DFT results

When cubic Mn15 Ni16 Pd1 (Fm-3m) is calculated with r2SCAN, the unit cell volume (Z = 4) is 1588 Å³.
When rhombohedral N1 Y5 (R-3m) is calculated with WC, the cell volume (hexagonal axes) is 460.1 Å³, the number of atoms in the cell is 18 and the volume per atom is 25.56 Å³.
We ran r2SCAN+rVV10 on monoclinic Cl6 Er1 Lu1 (C2) and found that its cell volume is 458.9 Å³ and its number of atoms in the cell is 16.
We ran PBEsol on rhombohedral zinc orthotellurate (R3) and found that its cell volume (hexagonal axes) is 323.5 Å³ and its number of formula units Z is 3.